[r2SCAN+rVV10] Hg2BeTe3 [Cmc21]: mean sound velocity (Debye average) = 1.82 km/s, fastest elastic wave speed in any crystal direction = 3.54 km/s, minimum sound velocity over all directions = 1.47 km/s, acoustic impedance Z (polycrystal) = 23.4 MRayl, minimum lattice thermal conductivity at room temperature (Cahill model) = 0.36 W m-1 K-1
[DFT (r2SCAN)] ordered Ga0.2Al0.8As [#156]: mean sound velocity (Debye average) = 3.70 km/s, fastest elastic wave speed in any crystal direction = 6.24 km/s, minimum sound velocity over all directions = 2.92 km/s, acoustic impedance Z (polycrystal) = 23.3 MRayl, minimum lattice thermal conductivity at room temperature (Cahill model) = 0.78 W m-1 K-1